DFT results

Q: What does r2SCAN+U give for CaMn3O13P3 in No. 11 (remark: without LO-TO splitting)?
A: The highest Γ-point phonon frequency is 1193 1/cm.

Task: estimate the PBEsol result for MoInO4F in No. 12 (under 6 GPa) (remark: without LO-TO splitting).
Answer: highest Γ-point phonon frequency 991 1/cm

Task: estimate the r2SCAN result for CuGePS in No. 160 (under +3.38% shear between [1-100] and [11-20]) (remark: without LO-TO splitting).
Answer: highest Γ-point phonon frequency 406 1/cm

Q: What does r2SCAN+rVV10 give for C4H6O6Zn in No. 14 (remark: without LO-TO splitting)?
A: The highest Γ-point phonon frequency is 3207 1/cm.